DFT results

| compound | space group | system | theory | remark | result |
|---|---|---|---|---|---|
| gamma-selenium(IV) oxide | Pmc2₁, No. 26 | p-type conduction | r2SCAN + spin-orbit coupling | - | peak thermoelectric power factor per relaxation time at 300 K 8.1 ×10¹⁰ W/(m K² s); peak thermoelectric power factor per relaxation time at 600 K 15 ×10¹⁰ W/(m K² s); peak thermoelectric power factor per relaxation time at 900 K 19 ×10¹⁰ W/(m K² s) |
| ZnEu | P4/mmm, No. 123 | - | r2SCAN meta-GGA | - | computed bandgap energy 0.00 eV |
| Ga₂IrBa | R-3m, No. 166 | (11-20) surface plane, film thickness 4.3 Å | HSE06 hybrid DFT | doubtful: it includes the strain energy of another functional's geometry | surface energy per unit area 0.80 J/m^2 |
| CaMgSe2 | R-3m | - | DFT (PBEsol) | - | lowest Γ-point phonon frequency excluding acoustic modes (imaginary reported as negative) 116.5 cm⁻¹; ⟨ε_∞⟩ 6.241; α_V/3 (300 K) 15.40 10⁻⁶/K; linear thermal expansion coefficient perpendicular to the c axis at 300 K 15.70 10⁻⁶/K; CTE ∥ c at 300 K 14.82 10⁻⁶/K; average Grüneisen parameter at 300 K 1.554 |
| W₃Se₅S₅ | P1, No. 1 | - | a learned potential, harmonic, on a structure that the potential relaxed and DFT didn't | - | wavenumber of the lowest-lying q = 0 optical phonon computed with an ML potential (negative for an unstable mode) 6 cm⁻¹; highest Γ-point phonon frequency without LO-TO splitting (machine-learning potential) 438 cm⁻¹; lowest cell-doubling zone-boundary phonon frequency (MLIP, imaginary modes shown as negative) 4 cm⁻¹; largest imaginary phonon frequency from a machine-learning potential (given as negative, 0 if none) 0 cm⁻¹; maximum phonon frequency (machine-learning potential) 438 cm⁻¹; first moment of the normalised phonon DOS from a machine-learned potential 230 cm⁻¹ |
| PdSrO₂ | Cmcm, No. 63 | - | r2SCAN shifted to the HSE06 gap | - | static index of refraction (electronic only) 2.16; optical dielectric constant 4.66; index of refraction n for 589 nm light 2.26; double refraction at long wavelengths 0.301; birefringence Δn at 589 nm 0.378; direct optical absorption onset E_onset at 1 μm⁻¹ 2.82 eV |
| CoGaGe | Pnma | - | r2SCAN meta-GGA | - | bulk modulus K 125 GPa |
| K₄Na₂SbBi | P-6m2, No. 187 | -3.6% [1-100] uniaxial strain | DFT (PBEsol) | doubtful: the gap is so narrow that the bands may be crossed or inverted | computed bandgap energy 0.14 eV |
| SrAg₂Cs₃Br₉ | P-3m1, No. 164 | - | r2SCAN+rVV10 | - | Drude plasma energy ħΩ_p 0.98 eV; root-mean-square Fermi velocity 2.15 ×10⁵ m/s; interconnect figure of merit ρλ 121 ×10⁻¹⁶ Ω m²; lowest plasma frequency ω_p 0.65 eV; maximum plasma energy ħω_p 1.11 eV; product of bulk resistivity and mean free path (ρ_0λ) along the optimal axis 99.9 ×10⁻¹⁶ Ω m² |
| C₁₀H₇Cl₂NO | P-1, No. 2 | - | HSE06 hybrid DFT | - | computed bandgap energy 3.31 eV |
| VCs₂TeSe₂ | C2/m, No. 12 | - | r2SCAN+rVV10 shifted to the HSE06 gap | - | refractive index n_b at 589 nm 2.12; refractive index at 589 nm in a direction 9° from the a axis 2.45; 589 nm index of refraction with vibration direction nearly normal to (001) 2.76 |
| Zr₂MgO₅ | Cmcm, No. 63 | - | r2SCAN meta-GGA | - | electron Fröhlich coupling constant 3.56; conduction-band polaron binding energy 306 meV; electron effective mass including polaronic renormalisation 4.9 m0; Fröhlich α (holes) 3.95; binding energy E_pol of a hole polaron 350 meV; effective longitudinal optical phonon frequency 82 meV |
| Ni₉Mn₂Mg | P4/mmm, No. 123 | - | r2SCAN meta-GGA | - | resistivity × MFP, worst axis 13.9 ×10⁻¹⁶ Ω m²; spin polarization of the current 35 % |
| Mg2ZnCdSe4 | I-4 | - | vdW-DF-C09 | - | harmonic mean of the directional hole effective masses 0.364 m0; VRH shear modulus G 15.27 GPa; Hill-averaged Young's modulus 41.51 GPa; C11 60.66 GPa; C12 42.50 GPa |
| Cs2TaI5Cl | I4mm | - | r2SCAN+rVV10 | - | antiferromagnetic ordering temperature 13 K; mean-field ordering temperature 30 K; Θ_CW -30 K; bandwidth of the spin-wave dispersion 16 meV |
| Fe₂Y₄Cd₃ | P2/m, No. 10 | in the unit cell of Mg₃Y₄Fe₂ | PBEsol+DMFT | - | max. long-lived d moment (PM state) 1.378 μB; max. instantaneous d moment 2.137 μB; m*/m_band 2.222 |
| L-Mg₂NF | - | N interstitial | r2SCAN with HSE06 band edges | - | emission linewidth at 300 K for hole capture by the 0 charge state 0.74 eV |
| CoSn₂/AlN(000-1) interface | - | - | r2SCAN meta-GGA | - | interface energy per unit area 1.86 J/m^2 |
| BiGaMg | Pnma, No. 62 | - | r2SCAN+rVV10 | - | Drude plasma energy ħΩ_p 2.69 eV; root-mean-square Fermi velocity 6.44 ×10⁵ m/s; interconnect figure of merit ρλ 47.6 ×10⁻¹⁶ Ω m²; lowest plasma frequency ω_p 2.21 eV; maximum plasma energy ħω_p 3.01 eV; product of bulk resistivity and mean free path (ρ_0λ) along the optimal axis 38.0 ×10⁻¹⁶ Ω m² |
| BiRh₂Ti₂Sb | Pm, No. 6 | - | r2SCAN shifted to the HSE06 gap | - | refractive index n_b at 589 nm 5.80; refractive index (589 nm, nearly ⊥ bc plane) 5.82; index of refraction at 589 nm for light polarized 5° from the c-axis 5.84 |
| TiSi₃C₄ | Amm2, No. 38 | under biaxial strain of -2% in the (001) plane | GFN1-xTB (tight binding) | - | computed min. direct gap 1.007 eV |
| AgMo₃ | Cmmm, No. 65 | (010) surface plane, film thickness 8.7 Å | r2SCAN+rVV10 | - | work function Φ 4.60 eV |
| ScCa₂O₃Cl | P4/nmm, No. 129 | - | HSE06 hybrid DFT | - | computed min. direct gap 5.611 eV |
| CoMn₂ | P-3m1, No. 164 | - | r2SCAN meta-GGA | - | largest atomic magnetic moment 3.33 μB; magnetization 0.00 T; magnitude of the spin polarisation P at the Fermi energy 0.00 %; energy by which FM order is favored over the best competing order -121 meV per magnetic atom |
| BaO | P63/mmc | at 300 K | r2SCAN+rVV10 | - | phonon frequency below which 50% of the heat is carried 44 cm⁻¹; phonon frequency below which 90% of the heat is carried 117 cm⁻¹ |
| Ga₃PdZr₃ | C2/m, No. 12 | - | r2SCAN, with faces that a learned potential relaxed and DFT didn't | - | E_f (5 nm NP, from slabs relaxed by MLIP, not DFT) -0.451 eV per atom |
| silver hexafluoroantimonate(V) (AgSbF₆) | R-3, No. 148 | - | r2SCAN meta-GGA | - | vibrational Helmholtz free energy at 50 K 48 meV/atom; vibrational Helmholtz free energy at 100 K 43 meV/atom; vibrational Helmholtz free energy at 200 K 24 meV/atom; vibrational Helmholtz free energy at 298 K -5 meV/atom; vibrational Helmholtz free energy at 600 K -130 meV/atom; vibrational Helmholtz free energy at 1000 K -354 meV/atom |
| C₁₈H₂₀Ag₂N₄O₆S₂ | P-1, No. 2 | - | r2SCAN+rVV10 | - | shear modulus of elasticity 6.9 GPa; Young's modulus 18.0 GPa; Poisson's ratio 0.31; mass density 2.18 g/cm3; incompressibility K 13.9 GPa; elastic anisotropy (universal index) 5.1 |
| Zr4MnCu | P4/mcc | - | r2SCAN meta-GGA | - | formation energy per atom -0.05 eV per atom |
| CoMgGe | P4/nmm, No. 129 | - | r2SCAN meta-GGA | - | resistivity × MFP, worst axis 14.4 ×10⁻¹⁶ Ω m² |
| CsCuHgSe2 | Cmme | - | r2SCAN+rVV10 | - | zz component of the Cs electric-field-gradient tensor in its principal axis system 2.71 ×10²¹ V/m²; quadrupole asymmetry parameter for cesium 0.26; absolute value of eQV_zz/h at the cesium nucleus 0.224 MHz; Cs NQR frequency ν_NQR (highest line) 0.048 MHz; zz component of the Cu electric-field-gradient tensor in its principal axis system -9.78 ×10²¹ V/m²; quadrupole asymmetry parameter for copper 0.29 |
| Fe2Mo3O12 | Pbcn | - | r2SCAN+U | without LO-TO splitting | highest Γ-point phonon frequency 1002 cm⁻¹ |